Calculated properties

We ran DFT-PBEsol on zincblende cadmium(II) selenide in F-43m, cubic (under 4.5 GPa) and found that its mean lattice thermal conductivity at 300 K is 2.936 W/(m K) and its mean lattice thermal conductivity at 300 K with a single isotope of each element is 2.979 W/(m K). When CdSe (P63mc) at ambient pressure is measured, the thermal conductivity is 9 W/(m K) (300 K, approximate).